Calculated properties

- wurtzite-derived Mg2SbN3 (space group Cmc21): r2SCAN α_e 0.552, conduction-band polaron binding energy 46 meV, e⁻ polaron eff. mass 0.26 m_0, hole–LO-phonon Fröhlich coupling α_h 1.35, binding energy E_pol of a hole polaron 115 meV, effective longitudinal optical phonon frequency 83 meV
- rhombohedral Ca2NiTiO6 (space group R-3, #148): r2SCAN+U α_e 1.07, conduction-band polaron binding energy 78 meV, e⁻ polaron eff. mass 0.77 m_0, hole–LO-phonon Fröhlich coupling α_h 2.24, binding energy E_pol of a hole polaron 166 meV, h⁺ polaron eff. mass 4.5 m_0
- stillwellite-type strontium borophosphate: r2SCAN α_e 2.86, conduction-band polaron binding energy 174 meV, e⁻ polaron eff. mass 0.89 m_0, hole–LO-phonon Fröhlich coupling α_h 5.78, effective longitudinal optical phonon frequency 58 meV
- orthorhombic silver indium ditelluride (space group Pna21, #33): r2SCAN+rVV10 and r2SCAN α_e 0.150, conduction-band polaron binding energy 3.0 meV, e⁻ polaron eff. mass 0.072 m_0, hole–LO-phonon Fröhlich coupling α_h 0.363, binding energy E_pol of a hole polaron 7.3 meV, effective longitudinal optical phonon frequency 20 meV
- monoclinic Na2BeSiO4 (space group P21/c, #14): r2SCAN α_e 2.52, conduction-band polaron binding energy 183 meV, e⁻ polaron eff. mass 0.81 m_0, hole–LO-phonon Fröhlich coupling α_h 8.40, effective longitudinal optical phonon frequency 70 meV
- beta-lithium orthophosphate (space group Pmn21, #31): r2SCAN α_e 2.14, conduction-band polaron binding energy 205 meV, e⁻ polaron eff. mass 0.94 m_0, hole–LO-phonon Fröhlich coupling α_h 5.28, binding energy E_pol of a hole polaron 532 meV, h⁺ polaron eff. mass 18 m_0
- Zn(NH3)CO3 (space group Pna21): r2SCAN+rVV10 and r2SCAN α_e 2.81, conduction-band polaron binding energy 148 meV, e⁻ polaron eff. mass 1.1 m_0, hole–LO-phonon Fröhlich coupling α_h 7.13, effective longitudinal optical phonon frequency 51 meV
- LaLuO3 (space group R-3): r2SCAN α_e 2.21, conduction-band polaron binding energy 152 meV, e⁻ polaron eff. mass 1.0 m_0, hole–LO-phonon Fröhlich coupling α_h 3.84, binding energy E_pol of a hole polaron 269 meV, effective longitudinal optical phonon frequency 67 meV
- cubic Mg4P6N12Se (space group I-43m, #217): r2SCAN α_e 1.15, conduction-band polaron binding energy 109 meV, e⁻ polaron eff. mass 0.58 m_0, effective longitudinal optical phonon frequency 94 meV
- tetragonal BeCN2 (space group I-4m2, #119): r2SCAN α_e 1.45, conduction-band polaron binding energy 165 meV, e⁻ polaron eff. mass 1.0 m_0, hole–LO-phonon Fröhlich coupling α_h 1.53, binding energy E_pol of a hole polaron 175 meV, h⁺ polaron eff. mass 1.2 m_0
- CaSnO2S (space group P4mm): r2SCAN α_e 0.899, conduction-band polaron binding energy 52 meV, e⁻ polaron eff. mass 0.24 m_0, hole–LO-phonon Fröhlich coupling α_h 2.65, binding energy E_pol of a hole polaron 157 meV, effective longitudinal optical phonon frequency 57 meV
- paratellurite (tellurium(IV) oxide): r2SCAN α_e 2.52, conduction-band polaron binding energy 151 meV, e⁻ polaron eff. mass 1.8 m_0, hole–LO-phonon Fröhlich coupling α_h 3.85, binding energy E_pol of a hole polaron 237 meV, h⁺ polaron eff. mass 6.7 m_0